Calculated properties

Formula & Space group & System & Method & Remark & Result \\
\hline
Sr4N2ClI & R-3m & - & hybrid DFT (HSE06) & - & calculated smallest direct gap 2.922 eV \\
Co2Si & Pnma & - & DFT (r2SCAN) & - & magnetization M 0.51 Bohr magnetons per atom \\
GaBiSe₃ & Ama2, orthorhombic & - & r²SCAN+rVV10 & elastically unstable & 11 component of the elastic stiffness tensor in Voigt notation 71.3 GPa; 12 component of the elastic stiffness tensor in Voigt notation 14.4 GPa; 13 component of the elastic stiffness tensor in Voigt notation 18.0 GPa; 22 component of the elastic stiffness tensor in Voigt notation 29.2 GPa; 23 component of the elastic stiffness tensor in Voigt notation 12.7 GPa; 33 component of the elastic stiffness tensor in Voigt notation 46.4 GPa \\
AcOF & R-3m & - & DFT (r2SCAN) & - & bulk elastic modulus 107 GPa \\
cubic ZnKF₃ & - & at 5 GPa & DFT (PBEsol) & - & lowest q = 0 optical phonon frequency ν_opt (minus sign if imaginary) 137.0 cm⁻¹ \\
CoMnTa₄ & I422, tetragonal & - & DFT (r2SCAN) & - & hyperbolic bandwidth 0.00 eV; absorptive part ε_2 of the interband dielectric function averaged from 800 to 2500 nm 56 \\
RhPt₆Co₄Fe & Pmm2, orthorhombic & - & vdW-DF2 & - & calculated electronic band gap 0.00 eV \\
Tm₅S₇ & C2/m, monoclinic & - & DFT (r2SCAN) & - & mean atoms-in-molecules (AIM) basin volume for Tm 14.5 Å³; mean atoms-in-molecules (AIM) basin volume for S 26.9 Å³ \\
InZn₁₆Y₂ & R3m, rhombohedral & - & DFT (r2SCAN) & - & shear modulus of elasticity 61.6 GPa; elastic modulus 151 GPa; Poisson coefficient 0.23; ρ 7.36 g/cm^3; B 92.6 GPa; Ranganathan–Ostoja-Starzewski anisotropy index 0.01 \\
amorphous Zn46In35Ga19 oxide & - & - & r²SCAN+rVV10 & a learned potential made the glass & mass density 6.05 g/cm^3 \\
fcc Cu(111) on orthorhombic SrGa₂Te₄(010) & - & - & r²SCAN+rVV10 with HSE06 band edges & this method failed a lab check: a barrier's change between two metals on one substrate & electron barrier height -0.0386 eV; hole barrier height 0.885 eV \\
EuRuSn3 & Pm-3n & - & DFT (r2SCAN) & - & E_f -0.48 eV per atom \\
ZrHfO₄ & Pc, monoclinic & Al–W defect pair (Al_Hf–W_Hf), an ordered alloy & PBE0 & - & metastable transition level ε(2−/3−) measured from the VBM 5.56 eV \\
Ag₂SrBaS₂F₂ & P4mm, tetragonal & - & DFT (r2SCAN) & - & ΔE(VB1–VB2) 0.00 eV \\
ErPdSn & P-62m & - & DFT (r2SCAN) & - & ⟨q_Bader⟩(Er) 1.61 e; ⟨q_Bader⟩(Pd) -1.33 e; ⟨q_Bader⟩(Sn) -0.28 e \\
Zr2TiAuC & P4/mmm & - & DFT (r2SCAN) & - & 11 component of the elastic stiffness tensor in Voigt notation 348 GPa; 12 component of the elastic stiffness tensor in Voigt notation 70.2 GPa; 13 component of the elastic stiffness tensor in Voigt notation 76.2 GPa; 33 component of the elastic stiffness tensor in Voigt notation 342 GPa; 44 component of the elastic stiffness tensor in Voigt notation 88.0 GPa; 66 component of the elastic stiffness tensor in Voigt notation 83.7 GPa \\